DFT results

tetragonal Mn5B2Sn (No. 140) was studied in SCAN+rVV10 (remark: another spin order may be lower), where its net magnetic moment equals 10.87 μB/formula unit.

tetragonal FePd9Ga2 (No. 123) was studied in r2SCAN meta-GGA, where its net magnetic moment equals 0.00 μB/formula unit.

Within PBE+U, inverse spinel NiFe2O4 (Imma) is found to have a net magnetic moment of 2.00 μB/formula unit.

monoclinic Ba8Au2S (No. 12) was studied in r2SCAN meta-GGA, where its net magnetic moment equals 1.79 μB/formula unit.

Within r²SCAN+rVV10, LiInPo2 (I-42d) is found to have a net magnetic moment of 0.00 μB/formula unit.

Within DFT (PBEsol), CoRh2Pd (I-4m2) (remark: another spin order may be lower) is found to have a net magnetic moment of 2.43 μB/formula unit.

tetragonal Tl2TeCl4 (No. 139) was studied in r2SCAN meta-GGA, where its net magnetic moment equals 0.00 μB/formula unit.

trigonal WTaCo8Al2 (No. 156) was studied in HSE06 hybrid DFT (remark: another spin order may be lower), where its net magnetic moment equals 14.47 μB/formula unit.